Simulation summary

compound	symmetry	theory	result
Ta3Pt	No. 223	EAM (force field)	polycrystalline shear modulus in the Voigt-Reuss-Hill approximation 51.15 GPa; Young's modulus (Voigt–Reuss–Hill average) 140.0 GPa; elastic stiffness coefficient c11 301.0 GPa; elastic stiffness coefficient c12 115.0 GPa; elastic stiffness coefficient c44 33.49 GPa; Poisson's ratio (Voigt–Reuss–Hill average) 0.368
MgGa2PbN4	No. 121	PET-OMAD-S (machine-learned potential)	polycrystalline shear modulus in the Voigt-Reuss-Hill approximation 66.24 GPa; Young's modulus (Voigt–Reuss–Hill average) 171.6 GPa; elastic stiffness coefficient c11 186.7 GPa; elastic stiffness coefficient c12 114.7 GPa; elastic stiffness coefficient c13 112.4 GPa; elastic stiffness coefficient c33 206.4 GPa
PtPd5	No. 12	EAM (force field)	polycrystalline shear modulus in the Voigt-Reuss-Hill approximation 59.24 GPa; Young's modulus (Voigt–Reuss–Hill average) 162.3 GPa; Poisson's ratio (Voigt–Reuss–Hill average) 0.370; longitudinal sound velocity v_l (polycrystalline) 4.562 km/s; polycrystalline transverse sound velocity 2.074 km/s; Debye characteristic temperature from elastic data 284.7 K
CsAgC2	No. 131	r²SCAN	polycrystalline shear modulus in the Voigt-Reuss-Hill approximation 10.51 GPa; Young's modulus (Voigt–Reuss–Hill average) 27.52 GPa; elastic stiffness coefficient c11 131.6 GPa; elastic stiffness coefficient c12 4.79 GPa; elastic stiffness coefficient c13 7.44 GPa
Ir8Te5S7	P1	PET-OMAD-S+D3(BJ) (machine-learned potential)	polycrystalline shear modulus in the Voigt-Reuss-Hill approximation 61.84 GPa; Young's modulus (Voigt–Reuss–Hill average) 165.1 GPa; ω_max(Γ) of the simulation cell 387.6 cm⁻¹; formation energy referenced to the Pbcn phases of Ir2S3 and Ir2Te3 211.9 meV atom⁻¹; Poisson's ratio (Voigt–Reuss–Hill average) 0.335; longitudinal sound velocity v_l (polycrystalline) 4.751 km/s
Na4Cd2S2TeSe	Cm	PET-OMat-S (machine-learned potential)	polycrystalline shear modulus in the Voigt-Reuss-Hill approximation 12.92 GPa; Young's modulus (Voigt–Reuss–Hill average) 33.43 GPa; ω_max(Γ) of the simulation cell 264.1 cm⁻¹; Poisson's ratio (Voigt–Reuss–Hill average) 0.293; longitudinal sound velocity v_l (polycrystalline) 3.423 km/s; polycrystalline transverse sound velocity 1.851 km/s
YCrRh6	No. 123	PET-OMat-S (machine-learned potential)	polycrystalline shear modulus in the Voigt-Reuss-Hill approximation 94.13 GPa; Young's modulus (Voigt–Reuss–Hill average) 240.1 GPa; elastic stiffness coefficient c11 276.1 GPa; elastic stiffness coefficient c12 140.3 GPa; elastic stiffness coefficient c13 126.4 GPa; elastic stiffness coefficient c33 264.2 GPa
ScCr4C4	I4/m	SevenNet-0 (machine-learned potential)	polycrystalline shear modulus in the Voigt-Reuss-Hill approximation 59.26 GPa; Young's modulus (Voigt–Reuss–Hill average) 157.5 GPa; elastic stiffness coefficient c11 241.6 GPa; elastic stiffness coefficient c12 103.7 GPa; elastic stiffness coefficient c13 117.0 GPa; elastic stiffness coefficient c33 222.4 GPa